baddeleyite-type HfO2, S replacing O / HSE (remark: S_O(+8) may not be converged; shallow levels aren't counted) / upper limit of the stable charge-state range: 8 e